Computed values

ScNbSi2 (space group Pmn21); DFT (PBE); unit cell volume 132.5 Å³; number of formula units Z 2
Tm6Mn23 (space group Fm-3m); r2SCAN meta-GGA; cell volume V (116 atoms) 2001 Å³; volume per atom 17.25 Å³
CaAg3 (space group Pm-3m); PET-OMAD-S (machine-learned potential); unit cell volume 78.55 Å³; number of formula units Z 1
BeAg2SiSe4 (space group I-4); SCAN+rVV10; unit-cell volume (Z = 2) 351.5 Å³
alpha-tantalum hemicarbide; SevenNet-l3i5 (machine-learned potential); volume of the conventional unit cell (3 atoms) 42.10 Å³
KMnF6 (space group R-3m); DFT (PBEsol); conventional cell volume (hexagonal axes) 333.9 Å³; number of atoms in the cell 24
CsK2Ni2F7 (space group I4/mmm); PBE+U; cell volume (24 atoms) 373.4 Å³
CsRbK2Ca4P4 (space group I4mm); SevenNet-l3i5 (machine-learned potential); volume of the conventional unit cell 793.0 Å³; number of atoms in the cell 24
Cu3PtGa4 (space group P4/mmm); HSE06 hybrid DFT; cell volume (Z = 1) 113.8 Å³
Cd3F2Br2Cl2 (space group Fmmm); DFT (PBE); volume of the conventional unit cell 1071 Å³; number of formula units Z 4
Ga6PN2As3 (space group P31m); PET-OMat-S (machine-learned potential); unit cell volume (Z = 1) 224.9 Å³
K3NaTe4O10 (space group Pm); AM05; conventional cell volume 404.0 Å³; number of formula units Z 1
arsenic triiodide (space group R-3); OFR2 (remark: it relaxed far from the starting structure); volume of the unit cell (hexagonal axes) 885.8 Å³; number of atoms in the cell 24
ZrTi2B6 (space group R-3m); PET-OMat-S (machine-learned potential); volume of the conventional unit cell (hexagonal axes, 27 atoms) 248.3 Å³
Y3InN4 (space group Cmmm); r2SCAN meta-GGA; volume of the conventional unit cell 227.2 Å³; number of atoms in the cell 16
MoCo2B4 (space group Immm); r²SCAN+rVV10; cell volume (14 atoms) 112.9 Å³
PdGeS (space group Pca21); r2SCAN meta-GGA; volume of the conventional unit cell 207.1 Å³; number of atoms in the cell 12
Sc2PN (space group P4/mmm); PET-OMat-S (machine-learned potential); conventional cell volume (4 atoms) 61.76 Å³; volume per atom 15.44 Å³
InGaSbAs (space group P4/nmm); DFT (PBEsol); unit cell volume (8 atoms) 181.6 Å³
YRhO3 (space group Pnma); r2SCAN meta-GGA; cell volume 228.0 Å³; number of formula units Z 4
AuC2N3 (space group Cmcm); PET-MAD-S 1.6+D3(BJ) (machine-learned potential); cell volume V (24 atoms) 325.7 Å³
CaCuO2 (space group Pmmn); HSE06 hybrid DFT; cell volume V 93.38 Å³; number of atoms in the cell 8
cupric oxide (space group P42/mmc); MS0; conventional cell volume 43.48 Å³; number of formula units Z 2
SnZrI5Cl (space group P1); r2SCAN meta-GGA; cell volume V 321.4 Å³; number of atoms in the cell 8
Y4Ni2ZnGa (space group R-3m); HSEsol; volume of the unit cell (hexagonal axes) 490.8 Å³; number of atoms in the cell 24; volume per atom 20.45 Å³
PbHgS2 (space group R3m); vdW-DF-cx; unit cell volume (hexagonal axes, Z = 3) 365.4 Å³
LiRu2Si2 (space group I4/mmm); r2SCAN meta-GGA; unit cell volume 156.9 Å³; number of formula units Z 2; volume per atom 15.69 Å³
potassium lutetium double phosphate (space group P-3); r²SCAN0; unit cell volume 609.8 Å³; number of atoms in the cell 42; volume per atom 14.52 Å³
Li2GeTe3 (space group Imm2); MS2; conventional cell volume (12 atoms) 359.5 Å³
LaGaTeSe (space group Pmc21); r2SCAN meta-GGA; volume of the unit cell (Z = 2) 216.6 Å³
RuCo4NiCu2 (space group Immm); DFT (PBEsol); cell volume V (Z = 2) 176.4 Å³
Mn4FePt3 (space group Pmmm); PET-OMat-S (machine-learned potential); unit-cell volume 114.4 Å³; number of formula units Z 1